[r2SCAN+U] Rb2NiO2 (I4/mmm, no. 139): m_e* (DOS) = 24 m_0, effective density of states at the conduction band edge at 300 K = 2.9e+21 cm⁻³, spacing of the two lowest conduction bands in the spin channel of the CBM = 0.00 eV, effective hole mass = 4.5 m_0, valence-band density-of-states effective mass = 12 m_0, valence band effective density of states N_v at 300 K = 1.1e+21 cm⁻³